DFT results

Tl2SmHoS4 [P2/m] was studied in r²SCAN+rVV10 (remark: 4f levels left out), where its energy above hull equals 3 meV/atom, its density equals 6.78 g/cm³ and its formation energy with spin-orbit coupling equals -1.685 eV/atom.
Cu2ZrTeSe2 [C2/m] was studied in r2SCAN meta-GGA, where its energy above hull equals 24 meV/atom, its cohesive energy equals 4.27 eV/atom, its density equals 5.93 g/cm³ and its formation energy with spin-orbit coupling equals -0.797 eV/atom.
KTlWS4 [P2_1/m] was studied in r²SCAN+rVV10, where its energy above hull equals 9 meV/atom, its cohesive energy equals 4.28 eV/atom, its density equals 4.72 g/cm³ and its formation energy with spin-orbit coupling equals -0.820 eV/atom.
Within r²SCAN+rVV10, C8H10Cl6Mo2O5S [P-1] is found to have an energy above hull of 192 meV/atom, a cohesive energy of 4.47 eV/atom and a density of 2.38 g/cm³.
Within r²SCAN+U, MgScVO4 [C2/m] is found to have an energy above hull of 34 meV/atom and a density of 3.86 g/cm³.
C13H14N3O4P [C2] was studied in r²SCAN+rVV10, where its energy above hull equals 148 meV/atom, its cohesive energy equals 5.05 eV/atom and its density equals 1.61 g/cm³.
Within r²SCAN+U+rVV10, ZnVCl4 [P2/m] is found to have an energy above hull of 6 meV/atom and a density of 3.36 g/cm³.
K6O2IBr [P4/mmm] was studied in r²SCAN+rVV10, where its energy above hull equals 2 meV/atom, its cohesive energy equals 2.90 eV/atom, its density equals 2.80 g/cm³ and its formation energy with spin-orbit coupling equals -1.477 eV/atom.